Computed values

Formula; Space group; Case; Theory; Remark; Result
hexagonal Sc5Ge3C; P63/mcm, No. 193; -; r2SCAN; -; "occupation n_3d per Sc atom 1.8; E_F-referenced center of mass of the occupied Sc 3d partial DOS -2.02 eV; occupation n_4s per Ge atom 1.5; E_F-referenced center of mass of the occupied Ge 4s partial DOS -8.42 eV; occupation n_4p per Ge atom 3.3; E_F-referenced center of mass of the occupied Ge 4p partial DOS -2.25 eV"
Ge in place of Si at the interface of Ti5Si3(0001) on Si(111); -; 1.95×10¹⁴ per cm²; r2SCAN; "another sort of site lies lower; the contact is strongly strained; an idealized interface; this method failed its lab check"; "dopant segregation energy (interface minus Si bulk) -0.10 eV; impurity segregation energy (interface minus bulk Ti5Si3) -0.13 eV; E(impurity in Ti5Si3) − E(impurity in Si) 0.03 eV"
α-V2O5; Pmmn; Cl on O's site, site 4e at 0.25 0.1 0.49, in the growth that favours it most; r2SCAN+rVV10 with HSE06 band edges; further charges may be stable; defect formation energy of the 0 charge state for E_F at the valence band edge 1.75 eV
trigonal TiVBr6; P-31m, No. 162; -; r2SCAN+U+rVV10; -; "electric field gradient V_zz at Ti -2.20 ×10²¹ V/m²; titanium electric field gradient (EFG) asymmetry parameter 0.00; absolute value of the nuclear quadrupole coupling constant of titanium 13.1 MHz; maximum titanium nuclear quadrupole resonance (NQR) frequency 2.81 MHz; electric field gradient V_zz at V 0.92 ×10²¹ V/m²; vanadium electric field gradient (EFG) asymmetry parameter 0.00"
tetragonal AlPS4; P-42c, No. 112; As-on-S substitution; r2SCAN+rVV10 with HSE06 band edges; -; "ZPL energy for hole capture by the -1 charge state 2.13 eV; Franck–Condon shift for hole capture at charge -1 0.36 eV; mean energy of the phonons coupled to hole capture by a centre of charge -1 48 meV; lower-bound Huang-Rhys factor for capture of a hole by the defect with charge -1 7.6; classical energy barrier for hole capture by multiphonon emission at charge -1 2.14 eV; luminescence peak if a centre of charge -1 captures a hole radiatively 1.77 eV"
monoclinic YMg14Ti; Pm, No. 6; -; r2SCAN; -; "occupation n_4d per Y atom 2.9; E_F-referenced center of mass of the occupied Y 4d partial DOS -1.28 eV; occupation n_3d per Ti atom 3.2; E_F-referenced center of mass of the occupied Ti 3d partial DOS -0.91 eV"
orthorhombic Na3MnH7; Fmm2, No. 42; -; r2SCAN shifted to the HSE06 gap; -; "computed absorption onset relative to the band gap 1.17 eV; direct absorption edge (α = 10 μm⁻¹) 5.92 eV; direct absorption coefficient at 589 nm 0.00 per μm; ideal solar cell efficiency η (thickness L = 0.5 μm, direct absorption) 0.3 %"
rhombohedral CaSc2ZrO6; R3, No. 146; -; r2SCAN; -; "lowest optical phonon frequency at Γ (imaginary shown as negative) 176.1 cm⁻¹; mean clamped-ion dielectric constant 4.173; n_∞ (orientational average) 2.043; signed birefringence (n_ε − n_ω) -0.067"